| compound | symmetry | functional | result |
|---|---|---|---|
| RbNa<sub>2</sub>P | Pmmn | PET-OMat-S (machine-learned potential) | conventional cell volume 246.5 Å³; number of formula units Z 2; volume per atom 30.81 Å³ |
| AuH<sub>4</sub>WNTe<sub>4</sub> | I-4 | LDA | conventional cell volume 428.7 Å³; number of atoms in the cell 22 |
| CuIn | C2/m | PBEsol | conventional cell volume 138.9 Å³; number of atoms in the cell 8 |
| pyrochlore samarium zirconate | - | r²SCAN | conventional cell volume (88 atoms) 1199 Å³; volume per atom 13.63 Å³ |